Task: estimate the r2SCAN shifted to the HSE06 gap result for trigonal potassium scandium molybdate (P-3m1).
Answer: refractive index in the long-wavelength limit 1.85, electronic part of the relative permittivity (εel) 3.44, refractive index n (λ = 589 nm) 1.90, optical birefringence (λ → ∞) 0.037, birefringence value (Δn) at λ = 589 nm 0.038 and reciprocal dispersive power 28

Q: What does r2SCAN+rVV10 shifted to the HSE06 gap give for gamma-selenium dioxide?
A: The refractive index in the long-wavelength limit is 2.01, the electronic part of the relative permittivity (εel) is 4.05, the refractive index n (λ = 589 nm) is 2.06, the optical birefringence (λ → ∞) is 0.187, the birefringence value (Δn) at λ = 589 nm is 0.208 and the reciprocal dispersive power is 29.
Experiment gives SeO2 (P42/mbc) a refractive index of 1.76 (at 589 nm) and a size of the birefringence of 0.03 (at 589 nm).

Task: estimate the r2SCAN shifted to the HSE06 gap result for monoclinic SnSbF5 (Cc).
Answer: refractive index in the long-wavelength limit 1.76, electronic part of the relative permittivity (εel) 3.09, refractive index n (λ = 589 nm) 1.80, optical birefringence (λ → ∞) 0.070, birefringence value (Δn) at λ = 589 nm 0.082 and reciprocal dispersive power 24

Q: What does r2SCAN shifted to the HSE06 gap give for LiBa2NpO6 (C2/m)?
A: The refractive index in the long-wavelength limit is 2.05, the electronic part of the relative permittivity (εel) is 4.20, the refractive index n (λ = 589 nm) is 2.11, the optical birefringence (λ → ∞) is 0.005, the birefringence value (Δn) at λ = 589 nm is 0.005 and the reciprocal dispersive power is 23.